Calculated properties

formula, space group, method, result
Si2GeO6, C222, MACE-MPA-0 (machine-learned potential), unit cell volume (18 atoms) 267.0 Å³
Co5Ni3, Cmmm, EAM (force field), unit cell volume (16 atoms) 177.0 Å³
In2PdLa3Mg3, P-62m, DFT (PBEsol), unit cell volume 235.8 Å³; number of formula units Z 1; volume per atom 26.20 Å³
CdIrFe3, P4/mmm, DFT (r2SCAN), unit cell volume (Z = 2) 139.8 Å³
Mo2Ba3O7, I4/mmm, r²SCAN+rVV10, unit cell volume (24 atoms) 351.8 Å³
VMgN2, P63/mmc, MS2, unit cell volume (8 atoms) 72.72 Å³
Li3SbO4, I4/mmm, SevenNet-0 (machine-learned potential), unit cell volume (Z = 2) 154.1 Å³
RuBa2N2, I4/mmm, MACE-MPA-0 (machine-learned potential), unit cell volume 236.2 Å³; number of atoms in the cell 10; volume per atom 23.62 Å³
AsOF, Cc, HSE06+D3, unit cell volume (12 atoms) 208.7 Å³; volume per atom 17.39 Å³
RhTaZr2, P4/mmm, hybrid DFT (HSE06), unit cell volume 75.48 Å³; number of formula units Z 1; volume per atom 18.87 Å³
CdB2O4, Cccm, DFT (r2SCAN), unit cell volume (Z = 4) 262.6 Å³
MoCuSBr, P63/m, DFT (r2SCAN), unit cell volume 569.5 Å³; number of formula units Z 6